At the rev-vdW-DF2 level, CsYHgSe₃ (space group Cmcm) shows a unit cell volume of 740.9 Å³, a number of atoms in the cell of 24 and a volume per atom of 30.87 Å³.
At the r²SCAN+rVV10 level, K₂Co₂O₅ (space group C2/m) shows a cell volume of 572.8 Å³, a number of formula units Z of 4 and a volume per atom of 15.91 Å³.
At the r²SCAN+rVV10 level, SrAs₂O₆ (space group P-31m) shows a volume of the unit cell (Z = 1) of 111.1 Å³.
According to MS-PBEl, BaCaIr2N2 (space group P-4m2) has a volume of the conventional unit cell of 113.3 Å³ and a number of formula units Z of 1.
According to HSEsol, La₆Sc₄Ga₃Al₂BO₂₄ (space group I-4) has a cell volume V of 1995 Å³, a number of atoms in the cell of 160 and a volume per atom of 12.47 Å³.
At the HSE03 level, CaLa₂Zn₃ (space group P4/mmm) shows a unit cell volume of 160.2 Å³ and a number of formula units Z of 1.
At the r2SCAN meta-GGA level, beta-SbO₂ shows a volume of the conventional unit cell (24 atoms) of 307.8 Å³.
According to DFT-LDA, ordered InP₀.₂Sb₀.₈ (space group R3m) has a unit cell volume (hexagonal axes, 30 atoms) of 963.8 Å³ and a volume per atom of 32.13 Å³.
At the PBEsol+D3(BJ) level, AlAs (space group Pa-3) shows a unit-cell volume of 324.3 Å³ and a number of atoms in the cell of 16.
At the DFT (PBE) level, Mn₃GeN (space group Cmcm) shows a cell volume V (40 atoms) of 466.4 Å³ and a volume per atom of 11.66 Å³.
According to r2SCAN meta-GGA, Tl₃ScF₆ (space group Fm-3m) has a conventional cell volume (40 atoms) of 780.8 Å³ and a volume per atom of 19.52 Å³.
At the r2SCAN meta-GGA level, Ca₇H₁₂Cl₂ (space group P-6) shows a volume of the unit cell of 274.3 Å³, a number of formula units Z of 1 and a volume per atom of 13.06 Å³.